- cubic TaNbWMo (F-43m, No. 216), under uniaxial strain of +0.75% in the [001] direction: HISS computed E_g 0.00 eV
- cubic Ge(SeO3)2 (Pa-3, No. 205), substitutional gallium impurity at the germanium site: r²SCAN with HSE06 band edges FWHM at 300 K of the luminescence from electron capture by a centre of charge 0 0.65 eV